Task: estimate the r2SCAN+U result for BaTi4O6 (space group Pmm2).
Answer: bulk modulus B 174 GPa

Q: What does DD-RSH-CAM give for the point defect V_S in NdEr3S6 (space group P21/m) (site 2e at 0.48 0.25 0.11) (remark: further charges may be stable; 4f levels left out)?
A: The (2+/+) CTL above the VBM is 1.95 eV, the (2+/+) CTL below the CBM is 0.16 eV, the (+/0) CTL above the VBM is 2.07 eV and the (+/0) CTL below the CBM is 0.04 eV.